Simulation summary

## zinc-blende ZnSe (F-43m)
r2SCAN meta-GGA results
volume of the conventional unit cell: 180.4 Å³
number of formula units Z: 4

## Ta5Nb3 (P4/mmm)
r2SCAN meta-GGA results
unit-cell volume (8 atoms): 144.5 Å³

## HfCuGeSi (P4/nmm)
HSE06 hybrid DFT results
unit cell volume (8 atoms): 125.8 Å³

## CrBe12 (No. 139)
r2SCAN meta-GGA results
volume of the unit cell: 215.3 Å³
number of atoms in the cell: 26
volume per atom: 8.280 Å³